First-principles data

Cs2MoI3Br3 (P-3m1), +1% biaxial strain in the (0001) plane
functional: PBEsol
DOS within ~0.4 eV of EF: 0.424 states/eV per atom
spin polarization ratio near the Fermi energy: 91.03 %
largest on-site spin moment: 1.651 μ_B
energy difference ΔE with respect to the unstrained lattice: 0.708 meV/atom
average in-plane stress (tensile positive): 0.315 GPa

strontium gadolinium oxide Sr2GdO4 (Pbam)
functional: HISS
magnetization M: 0.86 μB/atom

NiTeSe4 (P-1)
functional: rVV10
ΔEf: -0.03 eV atom⁻¹

cesium holmium sulfide CsHoS2 (R-3m), holes
functional: HSE06
Seebeck coefficient at 300 K and a carrier concentration of 1e+18 cm⁻³: 570 uV/K
Seebeck coefficient at 300 K and a carrier concentration of 1e+19 cm⁻³: 373 uV/K
Seebeck coefficient at 300 K and a carrier concentration of 1e+20 cm⁻³: 186 uV/K
Seebeck coefficient at 300 K and a carrier concentration of 1e+21 cm⁻³: 62 uV/K

Nb5Ge3C (P6_3/mcm)
functional: r2SCAN
ε2 at 3 eV excluding the intraband (Drude) term: 16
ε2 at 5 eV excluding the intraband (Drude) term: 13

NiAs-type AlP
functional: HSE06
DOS within ~0.4 eV of EF: 0.124 states/eV per atom

CaTi2Sb2O (P4/mmm)
functional: r2SCAN
average partial charge on calcium by Bader partitioning: 1.46 e
average partial charge on titanium by Bader partitioning: 1.42 e
average partial charge on antimony by Bader partitioning: -1.46 e
average partial charge on oxygen by Bader partitioning: -1.39 e

amorphous Ge28Sb27Te23Se22
functional: r2SCAN+rVV10
remark: a learned potential made the glass
material density: 5.471 g/cm³
Young's modulus: 28.385 GPa
average coordination number Z: 2.910
mean nearest-neighbour bond distance: 2.678 Å
ΔE_form: -0.010 eV atom⁻¹

copper germanide Cu7Ge (P-6m2), (10-10) surface plane
functional: r2SCAN
H2 adsorption energy ΔE_ads in the molecular state from r2SCAN: -0.07 eV

Si(110) (Fd-3m)/Sr3V2O8(01-12) (R-3m) interface
functional: r2SCAN+rVV10
ideal work of separation: 1.40 J/m²
minimum distance across the interface d_min: 1.75 Å
interfacial dipole: 2.19 eV

CuAsCl (R-3m)
functional: HSE06
calculated band-gap energy: 0.83 eV

thallium bismuth telluride TlBiTe2 (R-3m), r2SCAN+rVV10 optimized structure
functional: evGW0
calculated band-gap energy: 0.80 eV

yttrium rhodium arsenide YRh3As (I4mm)
functional: r2SCAN
CIELAB lightness L*: 80
a*: -2
CIE b*: 2
C* (CIELAB color): 3

Co2PdSn4 intermetallic (R-3m)
functional: r2SCAN
Co-projected spin moment magnitude from a calculation with spin-orbit coupling: 0.32 μ_B

Fe9(PO4)8 (P-1)
functional: r2SCAN+U shifted to the HSE06 gap
n(0): 1.83
ε_inf: 3.34
refractive index at 589 nm: 1.86
long-wavelength Δn: 0.046
double refraction for 589 nm light: 0.226
direct absorption onset at α = 1 μm⁻¹: 1.95 eV

Y5MgAl4 intermetallic (P4/mmm)
functional: r2SCAN
K0: 61 GPa

BaTe3S6 (Cmc2_1)
functional: r2SCAN+rVV10
mean atomic volume: 27.2 Å³/atom

glassy Sb19Ge16S43Te22
functional: r2SCAN+rVV10
remark: a learned potential made the glass; its conductivities tend to be high
Cahill–Pohl κ_min at 300 K: 0.28 W/(m·K)
glass-limit thermal conductivity from Cahill's formula for T ≫ ΘD: 0.29 W/(m·K)
compressional wave velocity: 2.39 km/s
transverse speed of sound: 1.32 km/s

marcasite-type OsTe2, electrons
functional: r2SCAN with spin–orbit coupling
remark: The undoped crystal's own electrons and holes change the coefficient by 10 μV/K or more up to 10¹⁹ per cm³ at 900 K, and the second set's often at heavier doping and lower temperature too. Those values hang on the gap, and on giving electrons and holes the same relaxation time. r2SCAN usually makes a gap too narrow. HSE06 gives these bands a gap of 1.07 eV
Seebeck coefficient at 900 K and a carrier concentration of 1e+18 cm⁻³: -253 uV/K
Seebeck coefficient at 900 K and a carrier concentration of 1e+19 cm⁻³: -424 uV/K
Seebeck coefficient at 900 K and a carrier concentration of 1e+20 cm⁻³: -260 uV/K
Seebeck coefficient at 900 K and a carrier concentration of 1e+21 cm⁻³: -146 uV/K

Mg(BC4N4)2·2H2O (I-42d)
functional: r2SCAN+rVV10
ΔEf: -0.22 eV atom⁻¹

cesium copper cadmium bromide Cs2Cu2CdBr6 (C2/m)
functional: r2SCAN+rVV10 shifted to the HSE06 gap
calculated E_onset − Eg: 0.18 eV
direct absorption onset at α = 10 μm⁻¹: 3.70 eV
α_dir(589 nm): 3.0 per μm
theoretical maximum power conversion efficiency of a 0.5 μm thick solar cell from direct absorption: 20.2 %

Zr2Ni2AlBi intermetallic (I-42d)
functional: r2SCAN
linear pressure coefficient of Eg: 6.8 meV/GPa
calculated V(dE_g/dV): -0.84 eV
calculated derivative of the smallest direct gap with respect to ln V: -1.00 eV
bulk modulus B: 124 GPa

Cs2B12Cl12 (R-3)
functional: r2SCAN
ΔEf: -1.09 eV atom⁻¹

TlNiInF6 (P312)
functional: r2SCAN+U
6s-projected electron count per Tl site in the occupied bands: 1.9
occupied Tl 6s band center relative to the valence band maximum: -1.56 eV
6p-projected electron count per Tl site in the occupied bands: 0.3
occupied Tl 6p band center relative to the valence band maximum: -3.19 eV
3d-projected electron count per Ni site in the occupied bands: 8.1
occupied Ni 3d band center relative to the valence band maximum: -1.98 eV

zirconium telluride ZrTe4 (P4/mcc), same cell size and shape as TiTe4
functional: r2SCAN
calculated band-gap energy: 0.00 eV

nickel iridium selenide Ni2IrSe6 (C2/m)
functional: r2SCAN+rVV10
DOS at the Fermi level (SOC included): 0.26 per eV per atom

CoSn (P6/mmm), Co 2p core level, reference: CoTe2, in space group 164
functional: r2SCAN
core-electron binding energy (CEBE) measured from the Fermi level: 777.82 eV
XPS binding energy shift: -0.24 eV
core-level shift in the initial-state approximation: 0.39 eV
core-level shift due to final-state effects: -0.63 eV

LiCdBi intermetallic (Pnma)
functional: r2SCAN+rVV10
mean atomic volume: 25.2 Å³/atom

Sb2Te(0001) (P-3m1)/Ca3VN3(001) (Cmcm) interface
functional: r2SCAN+rVV10
remark: this method failed a lab check: work of separation
ideal work of separation: 0.852 J/m²

zinc iron fluoride ZnFe2F6 (P4_2/mnm)
functional: r2SCAN+U
linear pressure coefficient of Eg: 17.1 meV/GPa
calculated V(dE_g/dV): -1.92 eV
calculated derivative of the smallest direct gap with respect to ln V: -1.92 eV
volume dependence of the magnetic moment, ∂ln m/∂ln V: 0.05
bulk modulus B: 113 GPa

ordered MgSn0.5Si0.5As2 (I-4), antimony substitutional on tin (Sb_{Sn})
functional: r2SCAN+rVV10 with HSE06 band edges
zero-phonon line for hole capture in charge state 0: 1.30 eV
Franck–Condon shift for hole capture at charge 0: 0.20 eV
average phonon energy ⟨ħω⟩ for hole trapping at a defect of charge 0: 28 meV
lower-bound estimate of the Huang–Rhys parameter S for hole trapping in charge state 0: 7.0
crossing-point barrier for nonradiative multiphonon hole capture by the center in charge state 0: 1.53 eV
photoluminescence peak energy for radiative recombination of a valence-band hole with the defect in charge state 0: 1.10 eV

HgTlAs3O6 (R3)
functional: vdW-DF
mean atomic volume: 20.5 Å³/atom